{"formula": "C6H12Li2O12S2", "sg": "P-1, triclinic", "xc": "r²SCAN+rVV10", "vibrational entropy (50 K) [J/(mol K)]": 31, "vibrational entropy (100 K) [J/(mol K)]": 102, "vibrational entropy (200 K) [J/(mol K)]": 258, "vibrational entropy (298 K) [J/(mol K)]": 401, "vibrational entropy (600 K) [J/(mol K)]": 755, "vibrational entropy (1000 K) [J/(mol K)]": 1085}
{"formula": "Sc5HfRh6", "sg": "Cmmm", "xc": "r²SCAN", "energy above hull [meV/atom]": 0.0, "cohesive energy [eV/atom]": 5.98, "states at Fermi level [per eV per atom]": 0.49, "unenhanced Sommerfeld coefficient [mJ/(mol K²)]": 13.8, "density [g/cm³]": 8.46, "formation energy with spin-orbit coupling [eV/atom]": -1.052}
{"formula": "CsHNaP", "sg": "P3m1, trigonal", "xc": "r²SCAN+rVV10", "isochoric heat capacity (50 K) [J/(mol K)]": 37.2, "isochoric heat capacity (100 K) [J/(mol K)]": 60.4, "isochoric heat capacity (200 K) [J/(mol K)]": 78.4, "isochoric heat capacity (298 K) [J/(mol K)]": 84.8, "isochoric heat capacity (600 K) [J/(mol K)]": 90.8, "isochoric heat capacity (1000 K) [J/(mol K)]": 94.4}
{"formula": "Fe3Si4 (001) surface", "sg": "C2/m, monoclinic", "case": "13.3-Å-thick slab", "xc": "PBEsol+DMFT", "electronic heat capacity coefficient γ [mJ/(mol K²)]": 37.359}
{"formula": "Al3CoCu (11-20) surface", "sg": "R3m, rhombohedral", "case": "5.5-Å-thick slab", "xc": "PBEsol+DMFT", "electronic heat capacity coefficient γ [mJ/(mol K²)]": 25.555}
{"formula": "AlNaTe2", "sg": "I4/mcm, tetragonal", "xc": "r²SCAN+rVV10", "vibrational entropy (50 K) [J/(mol K)]": 30.8, "vibrational entropy (100 K) [J/(mol K)]": 72.0, "vibrational entropy (200 K) [J/(mol K)]": 128.8, "vibrational entropy (298 K) [J/(mol K)]": 165.6, "vibrational entropy (600 K) [J/(mol K)]": 233.2, "vibrational entropy (1000 K) [J/(mol K)]": 283.6}
{"formula": "MgNiTiZn", "sg": "F-43m, cubic", "xc": "r²SCAN", "energy above hull [meV/atom]": 81, "cohesive energy [eV/atom]": 3.34, "states at Fermi level [per eV per atom]": 0.58, "unenhanced Sommerfeld coefficient [mJ/(mol K²)]": 5.44, "density [g/cm³]": 5.65}
{"formula": "Co2Ga2Ge (10-10) surface", "sg": "P-3m1, trigonal", "case": "6.8-Å-thick slab", "xc": "PBEsol+DMFT", "electronic heat capacity coefficient γ [mJ/(mol K²)]": 13.650}
{"formula": "Ge2Na6Pt", "sg": "R-3m, rhombohedral", "xc": "r²SCAN", "energy above hull [meV/atom]": 14, "cohesive energy [eV/atom]": 2.45, "states at Fermi level [per eV per atom]": 0.20, "unenhanced Sommerfeld coefficient [mJ/(mol K²)]": 4.14, "density [g/cm³]": 3.67, "formation energy with spin-orbit coupling [eV/atom]": -0.232}
{"formula": "HfN2Ti2", "sg": "Immm, orthorhombic", "xc": "PBEsol+DMFT", "electronic heat capacity coefficient γ [mJ/(mol K²)]": 5.745}
{"formula": "wurtzite-kesterite Ag2S4SiZn", "xc": "r²SCAN", "volume at 300 K [Å³/atom]": 21.07, "density at 300 K [g/cm³]": 4.31, "static bulk modulus [GPa]": 67, "bulk modulus at 0 K [GPa]": 65, "bulk modulus at 300 K [GPa]": 64, "heat capacity at constant pressure at 300 K [J/(mol K)]": 179.2, "observed": "density 4.366 g/cm³ (monoclinic, calculated from X-ray cell)"}
{"formula": "glassy BSiZrON (17.2 at.% B, 12.2 at.% Si, 8.8 at.% Zr, 49.4 at.% O and 12.3 at.% N)", "xc": "r²SCAN+rVV10", "remark": "a learned potential made the glass", "vibrational entropy at 300 K [k_B per atom]": 1.67, "zero-point energy [meV/atom]": 108}
{"formula": "MgCoGe2O6", "sg": "P-1", "xc": "r²SCAN+U", "isochoric heat capacity (50 K) [J/(mol K)]": 18, "isochoric heat capacity (100 K) [J/(mol K)]": 66, "isochoric heat capacity (200 K) [J/(mol K)]": 140, "isochoric heat capacity (298 K) [J/(mol K)]": 181, "isochoric heat capacity (600 K) [J/(mol K)]": 227, "isochoric heat capacity (1000 K) [J/(mol K)]": 241}
{"formula": "Mn6Mo6P7", "sg": "P-6, hexagonal", "xc": "r²SCAN", "energy above hull [meV/atom]": 0.0, "cohesive energy [eV/atom]": 4.61, "states at Fermi level [per eV per atom]": 0.39, "unenhanced Sommerfeld coefficient [mJ/(mol K²)]": 17.5, "density [g/cm³]": 7.15}
{"formula": "Nb2Ta2Ti3", "sg": "C2/m, monoclinic", "xc": "r²SCAN", "energy above hull [meV/atom]": 55, "cohesive energy [eV/atom]": 6.07, "states at Fermi level [per eV per atom]": 1.24, "unenhanced Sommerfeld coefficient [mJ/(mol K²)]": 20.51, "density [g/cm³]": 9.23, "formation energy with spin-orbit coupling [eV/atom]": 0.048}
{"formula": "ordered Ba0.5Sr1.5Mg", "sg": "P4mm, tetragonal", "xc": "r²SCAN", "energy above hull [meV/atom]": 31, "cohesive energy [eV/atom]": 1.84, "states at Fermi level [per eV per atom]": 0.94, "unenhanced Sommerfeld coefficient [mJ/(mol K²)]": 6.60, "density [g/cm³]": 2.75}
{"formula": "Ge2Sc2Tc", "sg": "P4/mbm, tetragonal", "case": "element: Tc, at: Z", "xc": "r²SCAN, harmonic, at constant volume", "harmonic heat capacity at 298 K by r2SCAN [J/(mol K)]": 115.0}
{"formula": "CuTa5", "sg": "P2/m, monoclinic", "xc": "PBEsol+DMFT", "electronic heat capacity coefficient γ [mJ/(mol K²)]": 9.924}
{"formula": "Ca4In2Sn5", "sg": "P2/m, monoclinic", "xc": "r²SCAN", "energy above hull [meV/atom]": 99, "cohesive energy [eV/atom]": 3.17, "states at Fermi level [per eV per atom]": 0.39, "unenhanced Sommerfeld coefficient [mJ/(mol K²)]": 10.1, "density [g/cm³]": 5.46, "formation energy with spin-orbit coupling [eV/atom]": -0.499}
{"formula": "Ni3Si", "sg": "Pm-3m", "case": "element: Ni", "xc": "r²SCAN, harmonic, at constant volume", "harmonic heat capacity at 298 K by r2SCAN [J/(mol K)]": 89.2}
{"formula": "SrPbGeO4", "sg": "P212121", "xc": "r²SCAN", "vibrational entropy (50 K) [J/(mol K)]": 21.7, "vibrational entropy (100 K) [J/(mol K)]": 60.9, "vibrational entropy (200 K) [J/(mol K)]": 130.2, "vibrational entropy (298 K) [J/(mol K)]": 182.0, "vibrational entropy (600 K) [J/(mol K)]": 289.8, "vibrational entropy (1000 K) [J/(mol K)]": 375.2}
{"formula": "COTi4 (110) surface", "sg": "I41md, tetragonal", "case": "9.9-Å-thick slab", "xc": "PBEsol+DMFT", "electronic heat capacity coefficient γ [mJ/(mol K²)]": 18.906}
{"formula": "Fe3B4", "sg": "Immm", "xc": "r²SCAN", "energy above hull [meV/atom]": 72, "cohesive energy [eV/atom]": 5.69, "states at Fermi level [per eV per atom]": 0.26, "unenhanced Sommerfeld coefficient [mJ/(mol K²)]": 4.34, "density [g/cm³]": 6.46}
{"formula": "Sc5TiCu4", "sg": "P4/mmm", "xc": "r²SCAN", "energy above hull [meV/atom]": 37, "cohesive energy [eV/atom]": 4.23, "states at Fermi level [per eV per atom]": 0.73, "unenhanced Sommerfeld coefficient [mJ/(mol K²)]": 17.3, "density [g/cm³]": 4.91}